HSE run on Ti2MnRh2AuGa2 in P-4m2 finished: cell volume = 113.0 Å³, number of formula units Z = 1, volume per atom = 14.12 Å³
r2SCAN+rVV10 run on Mn₃Se₂Br₂ in Imma finished: volume of the conventional unit cell = 675.9 Å³, number of atoms in the cell = 28, volume per atom = 24.14 Å³
GGA-PBEsol run on CaLaAsSe in R3m finished: unit cell volume (hexagonal axes) = 327.4 Å³, number of formula units Z = 3
GGA-PBEsol run on GeSn₉ in R3m finished: cell volume (hexagonal axes) = 1011 Å³, number of formula units Z = 3, volume per atom = 33.70 Å³